Computed values

Q: What does DFT (r2SCAN) give for La<sub>2</sub>Cu<sub>4</sub>Ga<sub>3</sub>Si (space group P-4m2, #115)?
A: The compression modulus is 97 GPa.

Q: What does DFT (r2SCAN) give for Pb2ZrTiO6 (space group P4mm)?
A: The compression modulus is 108 GPa.
Measurements on PbZr0.5Ti0.5O3 (alloy) find a bulk modulus of 76 GPa (ceramic, sample possibly porous).

Task: estimate the r²SCAN+U result for MnIn<sub>2</sub>O<sub>5</sub> (space group Pnma, #62).
Answer: compression modulus 193 GPa

Task: estimate the DFT (r2SCAN) result for Ni<sub>8</sub>Sb (space group I4/mmm, #139).
Answer: compression modulus 200 GPa

Task: estimate the r²SCAN+rVV10 result for BiZnReO<sub>7</sub> (space group P-3, #147).
Answer: compression modulus 53 GPa

Task: estimate the r²SCAN+rVV10 result for TiTe4 (space group P4/mcc).
Answer: compression modulus 34 GPa

Q: What does hybrid DFT (HSE06) give for ZrTiN (space group Pmmn, #59)?
A: The compression modulus is 167 GPa.

Q: What does r²SCAN+rVV10 give for Tl<sub>2</sub>SeBr<sub>2</sub>Cl<sub>4</sub> (space group I4/m, #87)?
A: The compression modulus is 23 GPa.

Task: estimate the DFT (r2SCAN) result for Y<sub>4</sub>MgZn<sub>2</sub>Ga (space group R-3m, #166).
Answer: compression modulus 60 GPa

Task: estimate the EAM (force field) result for NiPd<sub>3</sub> (space group P4/nmm, #129).
Answer: compression modulus 174 GPa

Q: What does DFT (r2SCAN) give for ThIr<sub>2</sub>Si<sub>2</sub> (space group P4/nmm, #129)?
A: The compression modulus is 204 GPa.

Task: estimate the DFT (PBEsol) result for In6N2P3As (space group P3m1).
Answer: compression modulus 73 GPa